DFT results

At the DFT-PBEsol level, GdIr3B2 in P6/mmm shows a current-weighted electron mean free path at 300 K of 4.4 nm and a transport spin polarization P (majority minus minority) of -6 %.
At the DFT-PBEsol level, Fe4Pt in I4/m shows a current-weighted electron mean free path at 300 K of 38 nm and a transport spin polarization P (majority minus minority) of 86 %.